DFT results

| Compound | Space group | Method | Result |
|---|---|---|---|
| RhCuTl2Cl6 | I4/m | r2SCAN meta-GGA | unit-cell volume (20 atoms) 460.4 Å³ |
| Ge3Hf2SnO9 | P3m1 | GGA-PBEsol | unit-cell volume (Z = 1) 206.7 Å³ |
| Sn2IrNa | Cmcm | rev-vdW-DF2 | unit-cell volume (16 atoms) 347.4 Å³ |
| La3Ca3Sb4 | Amm2 | r2SCAN meta-GGA | unit-cell volume (20 atoms) 647.8 Å³ |